With r²SCAN, we obtain for Zr2Ta (C2/m) a mean Bader effective charge Q_B of Zr of 0.48 e and a mean Bader effective charge Q_B of Ta of -0.96 e.
Calculations on Li2CrP2O7 (P21) with r2SCAN+U yield a mean Bader effective charge Q_B of Li of 0.91 e, a mean Bader effective charge Q_B of Cr of 1.54 e, a mean Bader effective charge Q_B of P of 3.89 e and a mean Bader effective charge Q_B of O of -1.59 e.
With r²SCAN, we obtain for Sc4RuIr2 (R-3m) a mean Bader effective charge Q_B of Sc of 1.52 e, a mean Bader effective charge Q_B of Ru of -1.25 e and a mean Bader effective charge Q_B of Ir of -2.42 e.
Calculations on C14H10Br2Cu2N4 (C2/c) with r2SCAN+rVV10 yield a mean Bader effective charge Q_B of Cu of 0.66 e, a mean Bader effective charge Q_B of C of 0.30 e, a mean Bader effective charge Q_B of N of -1.29 e, a mean Bader effective charge Q_B of H of 0.09 e and a mean Bader effective charge Q_B of Br of -0.59 e.
With r²SCAN, we obtain for Y2ScGa2 (P4/mbm) a mean Bader effective charge Q_B of Y of 1.48 e, a mean Bader effective charge Q_B of Sc of 0.92 e and a mean Bader effective charge Q_B of Ga of -1.94 e.
Calculations on GaSnGe2 (I-42d) with r²SCAN yield a mean Bader effective charge Q_B of Ga of 0.31 e, a mean Bader effective charge Q_B of Sn of 0.33 e and a mean Bader effective charge Q_B of Ge of -0.32 e.
Calculations on ScCr2Al4 (I4/mmm) with r²SCAN yield a mean Bader effective charge Q_B of Sc of 1.40 e, a mean Bader effective charge Q_B of Cr of -0.13 e and a mean Bader effective charge Q_B of Al of -0.29 e.
With r²SCAN, we obtain for La4CoRu (P21/c) a mean Bader effective charge Q_B of La of 0.92 e, a mean Bader effective charge Q_B of Co of -1.71 e and a mean Bader effective charge Q_B of Ru of -1.98 e.
With r²SCAN, we obtain for HfZr2Ir2CuAl3 (Amm2) a mean Bader effective charge Q_B of Hf of 1.68 e, a mean Bader effective charge Q_B of Zr of 1.64 e, a mean Bader effective charge Q_B of Ir of -3.00 e, a mean Bader effective charge Q_B of Cu of -2.59 e and a mean Bader effective charge Q_B of Al of 1.21 e.
With r²SCAN, we obtain for SrCa2Pd3Pt6 (R-3m) a mean Bader effective charge Q_B of Sr of 1.45 e, a mean Bader effective charge Q_B of Ca of 1.42 e, a mean Bader effective charge Q_B of Pd of -0.22 e and a mean Bader effective charge Q_B of Pt of -0.61 e.
With r²SCAN, we obtain for In3AlN4 (Cm) a mean Bader effective charge Q_B of In of 1.55 e, a mean Bader effective charge Q_B of Al of 2.46 e and a mean Bader effective charge Q_B of N of -1.77 e.
With r²SCAN, we obtain for Ba2ScHO3 (I4mm) a mean Bader effective charge Q_B of Ba of 1.50 e, a mean Bader effective charge Q_B of Sc of 2.01 e, a mean Bader effective charge Q_B of O of -1.43 e and a mean Bader effective charge Q_B of H of -0.73 e.